Simulation summary

tetragonal Ga2LaY [P4/mmm]
functional: HISS
cell volume: 98.83 Å³
number of atoms in the cell: 4

tetragonal BiBr2CaClPb2 [P4/mmm]
functional: LAK
cell volume: 258.6 Å³
number of formula units Z: 1

orthorhombic GeSi3W2 [Amm2]
functional: SevenNet-l3i5 (machine-learned potential)
cell volume (12 atoms): 169.6 Å³
volume per atom: 14.13 Å³

cubic Mo3W [Pm-3n]
functional: vdW-DF3-opt2
cell volume (8 atoms): 126.9 Å³

orthorhombic InPd2 [Pnma]
functional: DFT-r2SCAN
cell volume: 198.2 Å³
number of atoms in the cell: 12

cubic C6FeN6Tl2Zn [Fm-3m]
functional: r²SCAN+rVV10
cell volume: 1076 Å³
number of atoms in the cell: 64

monoclinic Ga3Tl5 [C2/m]
functional: DFT-PBEsol
cell volume (Z = 2): 394.0 Å³

tetragonal Au2MgS4Si [I-42m]
functional: N12
cell volume (Z = 2): 331.2 Å³

orthorhombic Co4Sc3Si4 [Immm]
functional: DFT-r2SCAN
cell volume (Z = 2): 305.1 Å³
volume per atom: 13.87 Å³

monoclinic ClGaSe [P21/m]
functional: r²SCAN+D4
cell volume (6 atoms): 157.3 Å³

Ga5PAs4 [Imm2]
functional: DFT-PBEsol
cell volume: 442.5 Å³
number of atoms in the cell: 20
volume per atom: 22.13 Å³

hexagonal IrLa [P63/mmc]
functional: DFT-r2SCAN
cell volume: 100.4 Å³
number of formula units Z: 2

monoclinic MgS2Se2Zn3 [Cm]
functional: PET-OMAD-S (machine-learned potential)
cell volume: 345.3 Å³
number of atoms in the cell: 16

Li2FeBO4 [Pc]
functional: r²SCAN+U
cell volume (16 atoms): 146.1 Å³
volume per atom: 9.130 Å³

AgTlSe2 [R-3m]
functional: DFT-PBEsol
cell volume (hexagonal axes): 270.5 Å³
number of formula units Z: 3
volume per atom: 22.54 Å³

tetragonal CoCr5Ga3 [I4mm]
functional: DFT-r2SCAN
cell volume: 238.3 Å³
number of formula units Z: 2